DFT results

| Crystal | Space group | Functional | Unit cell volume [Å³] | Number of formula units Z |
|---|---|---|---|---|
| Al4SnSb2Te | I-42m, No. 121 | DFT-HSE06 | 476.8 | 2 |